{"formula": "ullmannite-type BiIrSe", "xc": "r2SCAN", "largest linear electro-optic coefficient [pm/V]": 1.17, "max. electro-optic FOM (n³r) [pm/V]": 112, "maximum n³r/ε with ε along the applied field [pm/V]": 4.09, "n": 4.574}
{"formula": "Y2Pd3ZnSi4", "sg": "P-4m2", "xc": "r2SCAN", "mean imaginary dielectric constant ε₂ due to interband transitions at wavelengths of 800 to 2500 nm": 25}
{"formula": "Ge2SeS", "sg": "P21/m", "xc": "r²SCAN+rVV10", "lattice thermal conductivity κa at 300 K from r2SCAN BTE calculations [W/m·K]": 3.13, "phonon thermal conductivity along b at 300 K from r²SCAN Boltzmann transport calculations [W/m·K]": 8.35, "phonon thermal conductivity along the c axis at 300 K from r2SCAN Boltzmann transport calculations [W/m·K]": 1.24, "mean free path above which phonons carry half of the heat at 300 K (Boltzmann transport, r²SCAN) [nm]": 24.3, "κL (avg., isotopically pure, 300 K, r2SCAN-BTE) [W/m·K]": 4.43, "proportion of heat-carrying phonon scattering due to four-phonon interactions in an r2SCAN BTE calculation at 300 K [%]": 10.0}
{"formula": "Ag2AuAl", "sg": "C2/m", "xc": "r2SCAN", "ε2^inter(3 eV)": 7.3, "ε2^inter(5 eV)": 4.1}